Computed values

We ran HSE06 on Mg2CuGaSe4 (Fmm2) and found that its volume of the conventional unit cell (Z = 4) is 775.2 Å³.